Simulation summary

NbPd<sub>9</sub>Sc<sub>2</sub> (P4/mmm, No. 123) / DFT-r2SCAN / Sc 3d projected DOS at the Fermi level (states/eV per Sc atom): 0.15 / Nb 4d projected DOS at the Fermi level (states/eV per Nb atom): 0.39 / Pd 4d projected DOS at the Fermi level (states/eV per Pd atom): 0.050